DFT results

r²SCAN run on MgCo8 (No. 139) finished: minimum Co–Co interatomic distance = 2.38 angstrom, minimum Mg–Co interatomic distance = 2.59 angstrom